TaCu2RbTe4 (Ama2, no. 40)
functional: r²SCAN+rVV10
rubidium electric field gradient (V_zz): -0.92 ×10²¹ V/m²
η_Q(Rb): 0.07
Rb quadrupolar coupling magnitude: 2.96 MHz
highest Rb NQR frequency: 1.48 MHz
tantalum electric field gradient (V_zz): -3.46 ×10²¹ V/m²
η_Q(Ta): 0.24

orthorhombic Sr2Si (Pnma, no. 62), Li_i center
functional: r²SCAN with HSE06 band edges
(+1/0) CTL above the VBM: 0.81 eV
donor ionization energy (+1/0): 0.01 eV

ThGeS (I4/mmm, no. 139), conduction-band electrons
functional: r²SCAN+SOC
remark: The undoped crystal's own electrons and holes change the coefficient by 10 μV/K or more up to 10²¹ per cm³ at 300 K, up to 10²¹ at 600 K and up to 10²¹ at 900 K, and the second set's often at heavier doping and lower temperature too. Those values, of which some even have their sign reversed, hang on the overlap, and on giving electrons and holes the same relaxation time. r2SCAN can close a real gap. HSE06 gives these bands no gap
S (600 K, doping 1e+19 cm⁻³): 54 uV/K
S (600 K, doping 1e+20 cm⁻³): 57 uV/K
S (600 K, doping 1e+21 cm⁻³): 51 uV/K

OsSr2K3O6 (C2/m, no. 12)
functional: r²SCAN shifted to the HSE06 gap
optical absorption edge at 1 μm⁻¹ (direct transitions only): 3.05 eV
calculated absorption onset relative to the band gap: 0.09 eV
optical absorption edge at 10 μm⁻¹ (direct transitions only): 3.14 eV
direct contribution to the absorption coefficient at 589 nm: 0.00 per μm
ideal PCE at 0.5 μm absorber thickness (direct transitions only): 2.3 %

CuAg4In3 (P-6m2)
functional: r²SCAN+SOC
volume per atom: 20 Å^3/atom

L21 Zn2AuCu
functional: DFT (PBEsol)
formation enthalpy: -0.2 eV/atom

CoGd7I12 (P1, no. 1)
functional: r²SCAN+rVV10
ratio of bulk to shear moduli (K/G): 1.70
longitudinal acoustic velocity: 2.63 km/s
shear-wave speed c_s: 1.51 km/s
average sound velocity: 1.68 km/s
T_D: 151 K
minimum lattice thermal conductivity: 0.29 W/m-K

Zn2Si2As3P (C2), (11-1) surface, ending in ZnAs over SiAs, from the bulk band edges
functional: DFT (r2SCAN)
valence band maximum below the vacuum level: 5.3 eV